Simulation summary

| Crystal | Symmetry | System | Method | Remark | Electron mobility at 300 K (along the stress) [cm²/(V s)] | Hole mobility at 300 K (across the stress, on average) [cm²/(V s)] |
|---|---|---|---|---|---|---|
| AlBP2 | P-4m2 | uniaxial strain ∥ [110]: -1.5% | PBEsol on HSE06 bands + SOC | doubtful | 400.3 | 694.6 |